Calculated properties

r²SCAN+rVV10 with HSE06 band edges gives monolayer BiOI on HfN(100) (remark: this method failed a lab check: a barrier's change between two contacts, against spectra) a Schottky barrier height for holes of 2.889 eV. r²SCAN with hybrid band edges predicts that the GaN/Ta₀.₇Si₀.₃O₂.₀₁N₀.₂₂ interface (remark: a learned potential made the glass) has a ΔEv (barrier for holes) of 0.80 eV. r²SCAN with HSE06 band edges gives a film of crystalline WZr on ZrO₂, with 2 O/nm² at the interface (remark: a learned potential made the glass; doubtful) a Schottky barrier height for holes of 4.158 eV. r²SCAN with HSE06 band edges predicts that a film of Cd₃Co on Al₂O₃ (remark: a learned potential made the glass; doubtful) has a Schottky barrier height for holes of 4.375 eV. r²SCAN with hybrid band edges predicts that amorphous Ge0.9Mg0.1O1.9 on GaN (remark: a learned potential made the glass) has a ΔEv (barrier for holes) of 2.263 eV. r²SCAN with HSE06 band edges gives a film of Tl₃Lu on HfSiO₄ (remark: a learned potential made the glass; doubtful) a Schottky barrier height for holes of 4.98 eV. r²SCAN with hybrid band edges predicts that the 4H-SiC/Sm₀.₆Ga₀.₄O₁.₅ interface (remark: a learned potential made the glass; 4f levels left out) has a ΔEv (barrier for holes) of 2.474 eV. r²SCAN with hybrid band edges gives the GaN/La₂Si₂O₇ interface (remark: a learned potential made the glass) a ΔEv (barrier for holes) of 0.967 eV. r²SCAN with HSE06 band edges gives a film of CuTc on ZrO₂ (remark: a learned potential made the glass; doubtful) a Schottky barrier height for holes of 3.793 eV. r²SCAN with HSE06 band edges predicts that crystalline WC on amorphous HfSiO4 with 2 O/nm² between them (remark: a learned potential made the glass; doubtful) has a Schottky barrier height for holes of 3.895 eV. r²SCAN with HSE06 band edges predicts that Fe3Mg on amorphous HfSiO4 (remark: a learned potential made the glass; doubtful) has a Schottky barrier height for holes of 4.917 eV.